Simulation summary

crystal; symmetry; case; theory; remark; result
NdCoSi2; Cmcm, No. 63; -; r2SCAN meta-GGA; -; phonon energy at which the cumulative resistivity at 77 K reaches 50% of its total 10 meV
ordered AlAs0.5Sb0.5; P-4m2, No. 115; -; DFT (PBEsol); -; "elastic tensor component C13 46.14 GPa; elastic tensor component C33 92.06 GPa; elastic tensor component C44 42.82 GPa; Voigt-Reuss-Hill Poisson ratio ν_VRH 0.270; empirical-model Hv 5.063 GPa; aggregate compressional wave velocity VP 5.142 km s⁻¹"
Hf4Zn3In; Pmmm, No. 47; -; r2SCAN meta-GGA; -; "plasma frequency ωp 3.64 eV; root mean square (RMS) electron velocity on the Fermi surface 3.88 ×10⁵ m/s; ρ0λ product 15.6 ×10⁻¹⁶ Ω m²; min. plasma freq. 3.14 eV; maximum plasma energy ħω_p 3.86 eV; figure of merit ρλ along the optimal transport axis 13.7 ×10⁻¹⁶ Ω m²"
NaCr2MoF8; C2/m, No. 12; -; r²SCAN + spin-orbit coupling; -; Mo orbital moment for magnetization along the b axis -0.073 Bohr magnetons
Ca2BiNbO6; C2/m; -1% uniaxial strain along [010]; DD-r²SCANH; -; calculated bandgap 3.34 eV
ZrTa5C5; C2/m, No. 12; -; r2SCAN meta-GGA; -; stiffness coefficient c46 0.5 GPa
half-Heusler TiNiSn; F-43m; -; r2SCAN meta-GGA; signs depend on the cell's orientation; r41 (ionic) -0.73 pm/V
cubic antiperovskite Na3OCl; -; sulfur-for-chlorine substitution (S_Cl); r²SCAN with HSE06 band edges; further charges may be stable; "number of unpaired electrons in the 0 charge state 1; number of unpaired electrons in the -1 charge state 0.00"